Computed values

- Na3MoF6 in P21/c, No. 14: r²SCAN+U shifted to the HSE06 gap zero-frequency electronic refractive index 1.47, ε_inf 2.15, refractive index at 589 nm 1.48, birefringence in the long-wavelength limit 0.006, birefringence at 589 nm 0.007, Abbe number 65
- lanthanum borate in R3m, No. 160: r²SCAN shifted to the HSE06 gap zero-frequency electronic refractive index 1.85, ε_inf 3.44, refractive index at 589 nm 1.88, birefringence in the long-wavelength limit 0.082, birefringence at 589 nm 0.087, Abbe number 54; vs measured: LaBO3 (Pnma): refractive index 1.882 (at 589 nm, greatest principal value)
- SrCo(SO4)2 in R-3, No. 148: r²SCAN+U shifted to the HSE06 gap zero-frequency electronic refractive index 1.70, ε_inf 2.88, refractive index at 589 nm 1.71, birefringence in the long-wavelength limit 0.018, birefringence at 589 nm 0.018, Abbe number 70
- vanadium diselenide in Fmm2, No. 42: r²SCAN+rVV10 shifted to the HSE06 gap zero-frequency electronic refractive index 3.85, ε_inf 14.8, refractive index at 589 nm 3.74, birefringence in the long-wavelength limit 0.818, birefringence at 589 nm 0.504, optical absorption edge at 1 μm⁻¹ (direct transitions only) 0.89 eV
- RbUI6 in C2/m, No. 12: r²SCAN+rVV10 shifted to the HSE06 gap zero-frequency electronic refractive index 2.22, ε_inf 4.91, refractive index at 589 nm 2.71, birefringence in the long-wavelength limit 0.042, birefringence at 589 nm 0.544, optical absorption edge at 1 μm⁻¹ (direct transitions only) 1.80 eV
- C5H15NO6P2 in P-1, No. 2: r²SCAN+rVV10 shifted to the HSE06 gap zero-frequency electronic refractive index 1.58, ε_inf 2.49, refractive index at 589 nm 1.59, birefringence in the long-wavelength limit 0.021, birefringence at 589 nm 0.021, Abbe number 77
- NaPb2LaBr8 in P2/m, No. 10: r²SCAN shifted to the HSE06 gap + spin-orbit coupling zero-frequency electronic refractive index 2.03, ε_inf 4.13, refractive index at 589 nm 2.13, birefringence in the long-wavelength limit 0.037, birefringence at 589 nm 0.041, Abbe number 13
- KNa4SnSb3 in P21/c, No. 14: r²SCAN+rVV10 shifted to the HSE06 gap zero-frequency electronic refractive index 3.09, ε_inf 9.55, refractive index at 589 nm 3.24, birefringence in the long-wavelength limit 0.083, birefringence at 589 nm 0.679, optical absorption edge at 1 μm⁻¹ (direct transitions only) 1.22 eV
- CsPaIrO6 in Imma, No. 74: r²SCAN shifted to the HSE06 gap zero-frequency electronic refractive index 2.62, ε_inf 6.86, refractive index at 589 nm 3.00, birefringence in the long-wavelength limit 0.549, birefringence at 589 nm 1.023, optical absorption edge at 1 μm⁻¹ (direct transitions only) 1.79 eV
- FeCrO2Br2 in Pmm2, No. 25: r²SCAN+U+rVV10 shifted to the HSE06 gap zero-frequency electronic refractive index 2.20, ε_inf 4.85, refractive index at 589 nm 2.34, birefringence in the long-wavelength limit 0.227, birefringence at 589 nm 0.275, optical absorption edge at 1 μm⁻¹ (direct transitions only) 2.80 eV
- CmPoBr in P4/nmm, No. 129: r²SCAN+rVV10 shifted to the HSE06 gap zero-frequency electronic refractive index 3.20, ε_inf 10.2, refractive index at 589 nm 3.82, birefringence in the long-wavelength limit 0.190, birefringence at 589 nm 0.378, optical absorption edge at 1 μm⁻¹ (direct transitions only) 1.06 eV
- K2Li2SiO4 in P-1: r²SCAN shifted to the HSE06 gap zero-frequency electronic refractive index 1.58, ε_inf 2.48, refractive index at 589 nm 1.59, birefringence in the long-wavelength limit 0.019, birefringence at 589 nm 0.020, Abbe number 63
- RhTeI in C2/m: r²SCAN+rVV10 shifted to the HSE06 gap zero-frequency electronic refractive index 3.56, ε_inf 12.7, refractive index at 589 nm 4.62, birefringence in the long-wavelength limit 0.524, birefringence at 589 nm 1.597, optical absorption edge at 1 μm⁻¹ (direct transitions only) 1.40 eV
- SrGaSiH in P3m1, No. 156: r²SCAN shifted to the HSE06 gap zero-frequency electronic refractive index 3.44, ε_inf 11.8, refractive index at 589 nm 4.61, birefringence in the long-wavelength limit 0.395, birefringence at 589 nm 0.946, optical absorption edge at 1 μm⁻¹ (direct transitions only) 1.73 eV
- NaLi2TiBr6 in P1, No. 1: r²SCAN+U+rVV10 shifted to the HSE06 gap zero-frequency electronic refractive index 1.90, ε_inf 3.60, refractive index at 589 nm 1.96, birefringence in the long-wavelength limit 0.027, birefringence at 589 nm 0.037, optical absorption edge at 1 μm⁻¹ (direct transitions only) 2.74 eV
- Ba2Sr2Bi2S in I4/mmm, No. 139: r²SCAN+rVV10 shifted to the HSE06 gap zero-frequency electronic refractive index 2.98, ε_inf 8.86, refractive index at 589 nm 3.62, birefringence in the long-wavelength limit 0.169, birefringence at 589 nm 0.057, optical absorption edge at 1 μm⁻¹ (direct transitions only) 1.19 eV